crystal; symmetry; method; remark; result
Mn5P6O22; P21/c; r²SCAN+U; -; "volume of the conventional unit cell 873.2 Å³; number of atoms in the cell 66"
C4H8I4Sn; P-421c; optPBE-vdW; -; "volume of the conventional unit cell 666.9 Å³; number of formula units Z 2; volume per atom 19.61 Å³"
RhLiSe2; R-3m; r2SCAN; -; volume of the conventional unit cell (hexagonal axes, Z = 3) 220.9 Å³
Zn4Pt5Co; P4/mmm; r2SCAN; -; "volume of the conventional unit cell (Z = 1) 140.0 Å³; volume per atom 14.00 Å³"
monoclinic NbAlO4; -; PBEsol; -; "volume of the conventional unit cell 282.1 Å³; number of formula units Z 4"
Mg7Cd; P-6m2; r2SCAN; -; "volume of the conventional unit cell 175.1 Å³; number of formula units Z 1"
TlAlAu2Ti2; P-4m2; PET-OMat-S (machine-learned potential); -; "volume of the conventional unit cell (6 atoms) 122.2 Å³; volume per atom 20.36 Å³"
CdCuO2; P3m1; LDA; doubtful; "volume of the conventional unit cell (Z = 2) 103.4 Å³; volume per atom 12.93 Å³"
Cd2Be2Se3S; Cm; PBEsol; -; "volume of the conventional unit cell 335.7 Å³; number of formula units Z 2"
TcHfBa2O6; Fm-3m; r2SCAN; -; "volume of the conventional unit cell (40 atoms) 554.0 Å³; volume per atom 13.85 Å³"
B2NP; P-6m2; LDA; -; volume of the conventional unit cell (Z = 1) 47.00 Å³
Bi5TiGd3; P63/mcm; r²SCAN+rVV10; -; "volume of the conventional unit cell 491.6 Å³; number of formula units Z 2"
Al4W; Cm; r2SCAN; -; "volume of the conventional unit cell (Z = 6) 475.5 Å³; volume per atom 15.85 Å³"
Ru2PdO4; P21/c; r2SCAN; -; volume of the conventional unit cell (Z = 8) 630.6 Å³
Fe4Rh3; I4/mmm; r2SCAN; -; volume of the conventional unit cell (14 atoms) 183.1 Å³
MgB12C2; Pm; r2SCAN; -; "volume of the conventional unit cell 119.1 Å³; number of formula units Z 1"
Hg3S2Te; P3m1; LDA; -; "volume of the conventional unit cell 165.6 Å³; number of atoms in the cell 6; volume per atom 27.60 Å³"
Fe3Cl8; P3121; r²SCAN+U+rVV10; -; volume of the conventional unit cell (33 atoms) 749.4 Å³
Al2Ga3In3As8; P3m1; PBE; -; volume of the conventional unit cell (16 atoms) 413.9 Å³
Ta4Mo3C8; I4/mmm; r2SCAN; -; volume of the conventional unit cell (30 atoms) 337.5 Å³
Mg3SnSe4; I-42m; LDA; -; "volume of the conventional unit cell 453.1 Å³; number of formula units Z 2"
InAgSeS; I212121; MACE-MPA-0 (machine-learned potential); -; volume of the conventional unit cell (Z = 4) 434.6 Å³
BiNb2Ta3; Cmmm; PBEsol; -; "volume of the conventional unit cell 222.8 Å³; number of formula units Z 2"
Fe2TbB2; I4/mmm; MACE-MPA-0 (machine-learned potential); -; "volume of the conventional unit cell 124.2 Å³; number of formula units Z 2"
CsNiF4; P4/n; r²SCAN+U; -; volume of the conventional unit cell (24 atoms) 374.4 Å³
TaHfN3; Pnma; r2SCAN; -; "volume of the conventional unit cell 211.2 Å³; number of formula units Z 4"
gamma-CuBr; F-43m; HSE06; -; volume of the conventional unit cell (Z = 4) 188.1 Å³
HgCdMgS3; C2221; PBEsol+D3(BJ); -; volume of the conventional unit cell (Z = 4) 569.7 Å³
SnMn4Mg; F-43m; PBEsol; -; volume of the conventional unit cell (24 atoms) 311.1 Å³
Zr3Pd2Zn4; Cccm; r2SCAN; -; volume of the conventional unit cell (36 atoms) 599.0 Å³
CoIr2W; Ama2; HSE06; doubtful; "volume of the conventional unit cell 220.0 Å³; number of atoms in the cell 16"
Au2CdBr8; C2/c; r²SCAN+rVV10; -; "volume of the conventional unit cell 1344 Å³; number of atoms in the cell 44"